{"compound": "EuAg2SiSe4", "space_group": "I222", "method": "r²SCAN+rVV10", "calculated minimum direct energy gap [eV]": 0.40}
{"compound": "NaAuPaTe3", "space_group": "P2_1/m, monoclinic", "method": "r²SCAN+rVV10", "calculated minimum direct energy gap [eV]": 0.47, "calculated E_g (with SOC) [eV]": 0.31}